First-principles data

crystal, method, remark, thermodynamic supersaturation [eV]
"diamond (C) containing 10^18.75 Be atoms/cm³, synthesized in 10^−3 bar of hydrogen at 900 °C and subsequently heat-treated at 575 °C", VASP (PBEsol with hybrid band edges), "hydrogen from H2 or its compound with the anion, whichever gives it the lower chemical potential", 3.57